DFT results

According to r²SCAN, Mg$_5$Ag$_4$Al$_4$ [I4/m] has a real part of the relative permittivity at 633 nm of -20 and an ε″(633 nm) of 21.
According to MACE-MPA-0 (machine-learned potential), KLaHf2O6 [Amm2] (started as Cm) has an average volume per atom of 14.1 Å3/atom.
At the r²SCAN level, Cu$_3$Si [Pmm2] shows a shear modulus G of 59.0 GPa, a Young's modulus of 158 GPa, a Poisson ratio of 0.34, a theoretical density of 7.76 g/cc, a K of 158 GPa and an elastic anisotropy (universal index) of 0.37.
According to r2SCAN, for the best-conducting or the mean polarisation, Sr$_2$Ta$_5$O$_9$ [P4/mmm] has a photon energy for an interband contribution of 1 to the imaginary permittivity (light polarized along the best-conducting direction or polarization-averaged) of 0.91 eV and a first plasmon energy E$_p$ (best-conducting or mean polarisation) of 0.98 eV.